First-principles data

1. Cu3Au-type Cu₃Pt: MS0 cell volume V 48.49 Å³, number of atoms in the cell 4, volume per atom 12.12 Å³
2. NbNiAl2 (space group I-4m2): GGA-PBEsol unit cell volume 115.2 Å³, number of formula units Z 2
3. Ca2InSbO6 (space group R3): SevenNet-0+D3(BJ) (machine-learned potential) conventional cell volume (hexagonal axes) 388.8 Å³, number of atoms in the cell 30, volume per atom 12.96 Å³
4. Ba2LaCu2CoO7 (space group Pmmm): r²SCAN+U unit cell volume (13 atoms) 180.3 Å³, volume per atom 13.87 Å³